Calculated properties

1. In2 Se1 Te1 in I4<sub>1</sub>/amd: r²SCAN+rVV10 volume of the unit cell 436.6 Å³, number of formula units Z 4, volume per atom 27.29 Å³
2. Ce1 Ga1 in Cmcm: GGA-PBE unit-cell volume (8 atoms) 204.3 Å³
3. cubic VFeSb: MS-B86bl unit cell volume (12 atoms) 190.0 Å³, volume per atom 15.84 Å³
4. ordered FeGe<sub>0.5</sub>Si<sub>0.5</sub> in P2<sub>1</sub>: MACE-MPA-0 (machine-learned potential) unit cell volume (8 atoms) 93.76 Å³, volume per atom 11.72 Å³